Computed values

Q: What does HLE17 give for GeZrO3 (space group P4mm)?
A: The lowest photon energy hν with α ≥ 10 μm⁻¹ is 4.158 eV, the reflectivity R(λ = 589 nm) is 16.07 %, the refractive index at a wavelength of 589 nm is 2.338, the extinction coefficient at 589 nm is 0.000, the refractive index at a wavelength of 193 nm is 2.518 and the extinction coefficient at 193 nm is 2.016.

Q: What does HSE give for Mg1 O3 Sn2 (space group Pmn2₁) (ε_biax = -1% in the (001) plane)?
A: The lowest photon energy hν with α ≥ 10 μm⁻¹ is 2.288 eV, the reflectivity R(λ = 589 nm) is 23.75 %, the refractive index at a wavelength of 589 nm is 2.896, the extinction coefficient at 589 nm is 0.114, the refractive index at a wavelength of 193 nm is 1.711 and the extinction coefficient at 193 nm is 0.904.